Calculated properties

With PBE+D3, we obtain for inverse perovskite Ba3PbO (Pm-3m) (remark: doubtful) a cell volume of 167.4 Å³ and a number of formula units Z of 1.
With SOGGA, we obtain for Cu2CdGeS2Te2 (Fmm2) a unit cell volume of 738.7 Å³, a number of atoms in the cell of 32 and a volume per atom of 23.09 Å³.